rVV10 run on ZrMo2Se8 (space group P-3m1, #164) finished: unit cell volume (Z = 1) = 321.0 Å³
SevenNet-0+D3(BJ) (machine-learned potential) run on C5H13O3P (space group P21/c, #14) finished: unit cell volume = 795.5 Å³, number of formula units Z = 4
HSE run on langbeinite Tl2Cd2(SO4)3 finished: unit cell volume = 1166 Å³, number of atoms in the cell = 76
GGA-PBE run on Dy3Mn2Co9B4 (space group P6/mmm, #191) finished: unit cell volume = 215.8 Å³, number of formula units Z = 1
r²SCAN run on Sr2MnCdO2Se2 (space group Cm) finished: unit cell volume = 355.6 Å³, number of atoms in the cell = 16
r²SCAN run on In2BiSb (space group P21/m, #11) (remark: doubtful: it relaxed to a cell whose proportions differ from the given one's by over 8%) finished: unit cell volume (8 atoms) = 247.6 Å³
r²SCAN run on face-centered cubic Sc finished: unit cell volume = 100.6 Å³, number of atoms in the cell = 4, volume per atom = 25.16 Å³
SevenNet-l3i5 (machine-learned potential) run on KRbCdFCl3 (space group Imm2, #44) finished: unit cell volume (14 atoms) = 395.4 Å³, volume per atom = 28.24 Å³
LDA run on NbRh2 (space group P63/mmc, #194) finished: unit cell volume = 87.71 Å³, number of atoms in the cell = 6, volume per atom = 14.62 Å³
BEEF-vdW run on ScZrSnN (space group P-6m2, #187) finished: unit cell volume (Z = 2) = 138.5 Å³
GGA-PBEsol run on Li3BiS4 (space group I4/mmm, #139) finished: unit cell volume = 292.1 Å³, number of atoms in the cell = 16, volume per atom = 18.26 Å³
r²SCAN+U run on LiMnPu2O8 (space group Cmmm, #65) finished: unit cell volume = 288.2 Å³, number of formula units Z = 2, volume per atom = 12.01 Å³